Simulation summary

Hf4In3 (#191) by PBEsol, at 300 K with vibrations -> PBEsol volume at 300 K including vibrational effects 21.21 Å³/atom